orthorhombic dinickel nitride in #58 / PBEsol / unit cell volume (Z = 2) 55.66 Å³ / volume per atom 9.277 Å³
monoclinic NaAgF$_2$ in #12 / AM05 / cell volume (8 atoms) 125.9 Å³
tetragonal AgCdRhF$_6$ in #102 / r²SCAN / unit cell volume 263.2 Å³ / number of formula units Z 2
orthorhombic Rh$_3$Co$_7$ in #38 / PBEsol / volume of the conventional unit cell 230.6 Å³ / number of atoms in the cell 20
orthorhombic AgCu$_5$Pb$_2$ in #38 / PBEsol / conventional cell volume (Z = 2) 253.1 Å³
ReB2 in R-3m / r²SCAN / volume of the conventional unit cell (hexagonal axes, Z = 3) 82.17 Å³
monoclinic Co$_2$Pd$_2$GeSi$_3$ in #6 / PBE / volume of the unit cell 110.5 Å³ / number of atoms in the cell 8 / volume per atom 13.81 Å³
rock-salt lanthanum monoselenide in #225 / r²SCAN / cell volume V (8 atoms) 228.1 Å³
hexagonal TaWCo$_6$ in #187 / r²SCAN / unit cell volume 91.34 Å³ / number of atoms in the cell 8
monoclinic LaSbS$_3$ in #14 / r2SCAN+rVV10 / volume of the conventional unit cell (Z = 4) 513.8 Å³
monoclinic magnesium metaphosphate in #15 / r²SCAN / unit cell volume (36 atoms) 405.7 Å³
orthorhombic MoCuO$_4$ in #65 / HSE06 / unit-cell volume 141.5 Å³ / number of atoms in the cell 12 / volume per atom 11.79 Å³
trigonal TiTa$_2$W$_6$ in #162 / r²SCAN / unit-cell volume (9 atoms) 147.0 Å³
CaPtSi3 in I4mm / r²SCAN / volume of the conventional unit cell (10 atoms) 175.8 Å³ / volume per atom 17.58 Å³
ilmenite-type manganese metagermanate / SevenNet-l3i5 (machine-learned potential) / volume of the unit cell (hexagonal axes, Z = 6) 327.4 Å³
orthorhombic Sr$_4$Zn$_3$Al in #25 / r²SCAN / cell volume V 255.0 Å³ / number of atoms in the cell 8 / volume per atom 31.87 Å³